In2Fe3AlO9 (Cmcm) by r2SCAN meta-GGA => total magnetic moment per formula unit 0.00 μB
La4O4Se3 (Amm2) by DFT (PBE) => total moment μ<sub>tot</sub> 0.00 μB per formula unit
AlSnF6 (R-3) by r2SCAN meta-GGA => total magnetic moment per formula unit 0.00 μB
Li<sub>3</sub>InCl<sub>6</sub> (C2) by r²SCAN+rVV10 => net magnetic moment 0.00 μB/formula unit